Gd3NbO7 (gadolinium niobium oxide) in #7 was studied in r2SCAN, where its Bader volume averaged over Gd sites equals 14.9 Å3, its Bader volume averaged over Nb sites equals 9.6 Å3 and its Bader volume averaged over O sites equals 14.4 Å3. SrIn2NpF8 (strontium indium neptunium fluoride) in #47 was studied in r²SCAN+U, where its Bader volume averaged over Sr sites equals 16.9 Å3, its Bader volume averaged over In sites equals 28.5 Å3, its Bader volume averaged over Np sites equals 15.7 Å3 and its Bader volume averaged over F sites equals 15.2 Å3. Within r2SCAN, Mg14BiSb in P-6m2 is found to have a Bader volume averaged over Mg sites of 13.5 Å3, a Bader volume averaged over Bi sites of 53.2 Å3 and a Bader volume averaged over Sb sites of 52.1 Å3. Within r2SCAN, intermetallic Ca2ScPt4Al3 in #115 is found to have a Bader volume averaged over Ca sites of 13.8 Å3, a Bader volume averaged over Sc sites of 11.1 Å3, a Bader volume averaged over Pt sites of 32.8 Å3 and a Bader volume averaged over Al sites of 8.2 Å3. Rh3Ir2Pt4 in C2/m was studied in r2SCAN, where its Bader volume averaged over Rh sites equals 13.2 Å3, its Bader volume averaged over Ir sites equals 14.7 Å3 and its Bader volume averaged over Pt sites equals 15.4 Å3. Cs2CaHgCl6 in Fm-3m was studied in r²SCAN+rVV10, where its Bader volume averaged over Cs sites equals 38.6 Å3, its Bader volume averaged over Ca sites equals 12.6 Å3, its Bader volume averaged over Hg sites equals 18.8 Å3 and its Bader volume averaged over Cl sites equals 32.3 Å3. Ta2UOS6Cl6 in #2 was studied in r²SCAN+rVV10, where its Bader volume averaged over U sites equals 18.0 Å3, its Bader volume averaged over Ta sites equals 10.9 Å3, its Bader volume averaged over O sites equals 12.1 Å3, its Bader volume averaged over S sites equals 25.8 Å3 and its Bader volume averaged over Cl sites equals 31.0 Å3. CeHf3O8 (cerium hafnium oxide) in #1 was studied in r2SCAN, where its Bader volume averaged over Ce sites equals 14.6 Å3, its Bader volume averaged over Hf sites equals 9.9 Å3 and its Bader volume averaged over O sites equals 12.1 Å3. Within r2SCAN, BaRh4Se8 (barium rhodium selenide) in #12 is found to have a Bader volume averaged over Ba sites of 26.9 Å3, a Bader volume averaged over Rh sites of 15.7 Å3 and a Bader volume averaged over Se sites of 23.3 Å3. Within r2SCAN, EuNiGe (europium nickel germanide) in #14 is found to have a Bader volume averaged over Eu sites of 20.5 Å3, a Bader volume averaged over Ni sites of 17.0 Å3 and a Bader volume averaged over Ge sites of 23.3 Å3. intermetallic La3Ag2Au9 in #71 was studied in r2SCAN, where its Bader volume averaged over La sites equals 21.8 Å3, its Bader volume averaged over Ag sites equals 18.3 Å3 and its Bader volume averaged over Au sites equals 22.9 Å3. Within r²SCAN+U, Ca3Cu2Ni(PO4)4 in P21 is found to have a Bader volume averaged over Ca sites of 12.2 Å3, a Bader volume averaged over Cu sites of 10.2 Å3, a Bader volume averaged over Ni sites of 9.3 Å3, a Bader volume averaged over P sites of 2.8 Å3 and a Bader volume averaged over O sites of 15.0 Å3. YScAl2 in P4/mmm was studied in r2SCAN, where its Bader volume averaged over Y sites equals 17.6 Å3, its Bader volume averaged over Sc sites equals 12.8 Å3 and its Bader volume averaged over Al sites equals 27.3 Å3. Within r2SCAN, intermetallic YPd2Ga in #166 is found to have a Bader volume averaged over Y sites of 15.1 Å3, a Bader volume averaged over Pd sites of 21.8 Å3 and a Bader volume averaged over Ga sites of 16.1 Å3. Within r2SCAN, Pd3VS4 (palladium vanadium sulfide) in #215 is found to have a Bader volume averaged over Pd sites of 21.2 Å3, a Bader volume averaged over V sites of 9.2 Å3 and a Bader volume averaged over S sites of 26.6 Å3. MnPd15Sb4 (manganese palladium antimonide) in #123 was studied in r2SCAN, where its Bader volume averaged over Mn sites equals 11.3 Å3, its Bader volume averaged over Pd sites equals 16.0 Å3 and its Bader volume averaged over Sb sites equals 17.1 Å3.